Q: What does r2SCAN give for Hf5TiSn2Ge (#38)?
A: The cell volume (18 atoms) is 369.1 Å³.

Task: estimate the PBEsol result for Au2MnF6 (#12).
Answer: cell volume 278.2 Å³ and number of atoms in the cell 18

Q: What does r2SCAN give for Cr3Ru (#123) (remark: doubtful)?
A: The cell volume is 51.67 Å³ and the number of atoms in the cell is 4.

Q: What does rMS-RPBEl give for Mg3Y2Hf (#123)?
A: The cell volume is 154.4 Å³ and the number of atoms in the cell is 6.

Q: What does r2SCAN+U give for NbO(PO4) (P4/n)?
A: The cell volume (Z = 2) is 169.1 Å³.

Task: estimate the PET-OMAD-S (machine-learned potential) result for CsCdBr2Cl (P4/mmm).
Answer: cell volume 156.9 Å³ and number of formula units Z 1

Task: estimate the PET-MAD-S 1.6 (machine-learned potential) result for ordered Li0.25Na0.75I (#121).
Answer: cell volume (16 atoms) 648.6 Å³

Task: estimate the PET-OMat-S (machine-learned potential) result for Fe4Ni5Pt (#38).
Answer: cell volume (20 atoms) 233.4 Å³ and volume per atom 11.67 Å³

Q: What does BEEF-vdW give for Au3Li (P4/mmm)?
A: The cell volume (4 atoms) is 68.91 Å³ and the volume per atom is 17.23 Å³.

Q: What does MACE-MPA-0 (machine-learned potential) give for ZnRh2In (#225)?
A: The cell volume is 247.9 Å³ and the number of formula units Z is 4.

Task: estimate the PBE+D3(BJ) result for In8TeS3Se4 (P3m1).
Answer: cell volume 463.3 Å³, number of formula units Z 1 and volume per atom 28.96 Å³

Task: estimate the r2SCAN+rVV10 result for LiYbW2O8 (#13).
Answer: cell volume (24 atoms) 281.8 Å³ and volume per atom 11.74 Å³

Task: estimate the BLYP result for Ca4OS3 (#31).
Answer: cell volume 425.4 Å³ and number of formula units Z 2

Q: What does PBEsol give for CdMgTe2 (#156)?
A: The cell volume is 134.4 Å³ and the number of formula units Z is 1.

Q: What does MACE-MPA-0 (machine-learned potential) give for SrAl2PbO6 (#123)?
A: The cell volume (Z = 1) is 113.4 Å³.

Q: What does PET-OMAD-S (machine-learned potential) give for BaCd2PtSi (#107)?
A: The cell volume (Z = 2) is 229.4 Å³.

Q: What does PBEsol give for hcp Y (P63/mmc)?
A: The cell volume is 62.35 Å³ and the number of atoms in the cell is 2.

Q: What does r2SCAN give for TaSi (#62)?
A: The cell volume (Z = 4) is 121.1 Å³ and the volume per atom is 15.14 Å³.

Task: estimate the r2SCAN result for Rb2PbCuF6 (I4/m).
Answer: cell volume (Z = 2) 344.6 Å³

Task: estimate the r2SCAN result for Ba3SnTe3S (#8).
Answer: cell volume (Z = 4) 1249 Å³

Q: What does r2SCAN+SOC give for Zr6CSn (#148)?
A: The cell volume (hexagonal axes, Z = 3) is 504.5 Å³.

Task: estimate the r2SCAN result for Hg2OS (#8).
Answer: cell volume (16 atoms) 330.2 Å³

Q: What does PBE give for GaP (#187)?
A: The cell volume is 35.75 Å³ and the number of formula units Z is 1.

Task: estimate the r2SCAN result for Zr6FeCo (Amm2).
Answer: cell volume (16 atoms) 320.5 Å³

Q: What does r2SCAN give for Ga3O3(AsO4) (#160)?
A: The cell volume (hexagonal axes) is 381.2 Å³, the number of formula units Z is 3 and the volume per atom is 11.55 Å³.

Q: What does PBE give for ordered Ga0.5Al0.5Sb (#8)?
A: The cell volume (8 atoms) is 240.4 Å³.

Task: estimate the r2SCAN result for TiFeCo2Sb2 (#115).
Answer: cell volume 99.18 Å³ and number of atoms in the cell 6

Q: What does MACE-MPA-0 (machine-learned potential) give for NaYO2 (#141)?
A: The cell volume is 225.1 Å³ and the number of atoms in the cell is 16.

Q: What does PBEsol give for VNbO4 (#115)?
A: The cell volume is 58.84 Å³ and the number of formula units Z is 1.

Task: estimate the r2SCAN+rVV10 result for hcp Fe (#194).
Answer: cell volume (2 atoms) 19.64 Å³

Task: estimate the r2SCAN result for SrCa3S4 (#123).
Answer: cell volume 195.2 Å³ and number of formula units Z 1

Q: What does PBEsol give for MgRuO4 (#30)?
A: The cell volume (12 atoms) is 125.4 Å³.